First-principles data

Formula  Symmetry  Theory  √⟨u²⟩ per Cartesian component for Pd at 0 K [angstrom]  √⟨u²⟩ per Cartesian component for Sn at 0 K [angstrom]  √⟨u²⟩ per Cartesian component for S at 0 K [angstrom]
PdSSn  #198  DFT (r2SCAN)  0.035  0.036  0.048